Calculated properties

compound; symmetry; theory; total DOS at the Fermi energy calculated with SOC [per eV per atom]; cohesion energy calculated with SO coupling [eV per atom]
rhombohedral Ti₂WRh₉; No. 160; r2SCAN; 0.64; 5.89